First-principles data

phosphorus(010)/ErNiSb(110) interface; r²SCAN+rVV10; work of separation: 1.26 J m-2; minimum interfacial distance: 2.22 Å; interface dipole: 0.85 eV
wurtzite copper hydride; AM05; isotropic shear modulus: 34.6 GPa; isotropic modulus of elasticity E: 95.0 GPa; aggregate Poisson's ratio: 0.374; C11: 169 GPa; C12: 103 GPa; C13: 104 GPa
ZrIrGa (Pnma, no. 62); r²SCAN; average interband dielectric loss factor ε″ over the 800–2500 nm band: 39
Hf2Te3 (C2/m, no. 12); r²SCAN+rVV10; ε1 at 633 nm: 5.8; dielectric loss factor ε″ at 633 nm wavelength: 11